We ran DFT (r2SCAN) on SrRh2Ge (Cmcm, no. 63) and found that its field gradient Vzz (Sr) is -2.66 ×10²¹ V/m², its field gradient's asymmetry (Sr) is 0.07, its quadrupole coupling size (Sr) is 19.6 MHz, its highest NQR line (Sr) is 3.27 MHz, its field gradient Vzz (Ge) is -4.39 ×10²¹ V/m² and its field gradient's asymmetry (Ge) is 0.47.
We ran DFT (r2SCAN) on LaYNiIr (Amm2, no. 38) and found that its field gradient Vzz (Ni) is 4.61 ×10²¹ V/m², its field gradient's asymmetry (Ni) is 0.33, its quadrupole coupling size (Ni) is 18.1 MHz and its highest NQR line (Ni) is 9.19 MHz.
We ran r²SCAN+U+rVV10 on NaAg2CrBr6 (R3, no. 146) and found that its field gradient Vzz (Na) is 0.017 ×10²¹ V/m², its field gradient's asymmetry (Na) is 0.00, its quadrupole coupling size (Na) is 0.042 MHz, its highest NQR line (Na) is 0.021 MHz, its field gradient Vzz (Cr) is 0.049 ×10²¹ V/m² and its field gradient's asymmetry (Cr) is 0.00.
We ran DFT (r2SCAN) on MnAu7In2Sb2 (I4/mmm, no. 139) and found that its field gradient Vzz (Mn) is 0.59 ×10²¹ V/m², its field gradient's asymmetry (Mn) is 0.55, its quadrupole coupling size (Mn) is 4.72 MHz, its highest NQR line (Mn) is 1.34 MHz, its field gradient Vzz (In) is -19.4 ×10²¹ V/m² and its field gradient's asymmetry (In) is 0.00.
When Nb2NiSi2 (C2/m, no. 12) is calculated with DFT (r2SCAN), the field gradient Vzz (Ni) is 2.94 ×10²¹ V/m², the field gradient's asymmetry (Ni) is 0.25, the quadrupole coupling size (Ni) is 11.5 MHz and the highest NQR line (Ni) is 5.82 MHz.
When MoNi2Pt6 (C2/m) is calculated with DFT (r2SCAN), the field gradient Vzz (Mo) is 2.35 ×10²¹ V/m², the quadrupole coupling size (Mo) is 1.25 MHz, the highest NQR line (Mo) is 0.370 MHz, the field gradient Vzz (Ni) is -2.75 ×10²¹ V/m² and the field gradient's asymmetry (Ni) is 0.18.
When LaCu8Al4 (I4/mmm, no. 139) is calculated with DFT (r2SCAN), the field gradient Vzz (La) is 5.27 ×10²¹ V/m², the field gradient's asymmetry (La) is 0.00, the quadrupole coupling size (La) is 26.2 MHz, the highest NQR line (La) is 5.62 MHz, the field gradient Vzz (Al) is 0.83 ×10²¹ V/m² and the field gradient's asymmetry (Al) is 0.79.
When RbTl2PaF8 (I-4m2, no. 119) is calculated with DFT (r2SCAN), the field gradient Vzz (F) is 4.82 ×10²¹ V/m² and the field gradient's asymmetry (F) is 0.17.
We ran DFT (r2SCAN) on Au6ZnBi (P4/mmm, no. 123) and found that its field gradient Vzz (Zn) is -0.92 ×10²¹ V/m², its field gradient's asymmetry (Zn) is 0.00, its quadrupole coupling size (Zn) is 2.70 MHz, its highest NQR line (Zn) is 0.811 MHz, its field gradient Vzz (Bi) is 22.7 ×10²¹ V/m² and its field gradient's asymmetry (Bi) is 0.00.
When K9O2Br3F (P-3m1, no. 164) is calculated with r²SCAN+rVV10, the field gradient Vzz (O) is 0.04 ×10²¹ V/m², the field gradient's asymmetry (O) is 0.00, the quadrupole coupling size (O) is 0.025 MHz, the highest NQR line (O) is 0.007 MHz and the field gradient Vzz (F) is 0.03 ×10²¹ V/m².
When Rb4Cu3HgF12 (Im-3m, no. 229) is calculated with r²SCAN+U, the field gradient Vzz (Rb) is 4.21 ×10²¹ V/m², the field gradient's asymmetry (Rb) is 0.00, the quadrupole coupling size (Rb) is 13.6 MHz, the highest NQR line (Rb) is 6.80 MHz, the field gradient Vzz (Cu) is 31.5 ×10²¹ V/m² and the field gradient's asymmetry (Cu) is 0.00.
When GeVTe3 (R-3, no. 148) is calculated with r²SCAN+rVV10, the field gradient Vzz (Ge) is -6.34 ×10²¹ V/m², the field gradient's asymmetry (Ge) is 0.34, the quadrupole coupling size (Ge) is 30.1 MHz, the highest NQR line (Ge) is 4.96 MHz, the field gradient Vzz (V) is -4.62 ×10²¹ V/m² and the field gradient's asymmetry (V) is 0.86.
We ran r²SCAN+U on manganese metagermanate ilmenite and found that its field gradient Vzz (Mn) is 1.52 ×10²¹ V/m², its field gradient's asymmetry (Mn) is 0.00, its quadrupole coupling size (Mn) is 12.1 MHz, its highest NQR line (Mn) is 3.64 MHz, its field gradient Vzz (Ge) is 1.55 ×10²¹ V/m² and its field gradient's asymmetry (Ge) is 0.00.
We ran DFT (r2SCAN) on TiPtCu2 (P2_1/m, no. 11) and found that its field gradient Vzz (Ti) is 1.61 ×10²¹ V/m², its field gradient's asymmetry (Ti) is 0.46, its quadrupole coupling size (Ti) is 9.63 MHz and its highest NQR line (Ti) is 2.02 MHz.
When Y3Sc (Imm2, no. 44) is calculated with DFT (r2SCAN), the field gradient Vzz (Sc) is -0.44 ×10²¹ V/m², the field gradient's asymmetry (Sc) is 0.85, the quadrupole coupling size (Sc) is 2.34 MHz and the highest NQR line (Sc) is 0.462 MHz.
When Ca5Sb3 (P63/mcm) is calculated with r²SCAN+rVV10, the field gradient Vzz (Sb) is 4.55 ×10²¹ V/m², the field gradient's asymmetry (Sb) is 0.99, the quadrupole coupling size (Sb) is 59.8 MHz and the highest NQR line (Sb) is 15.8 MHz.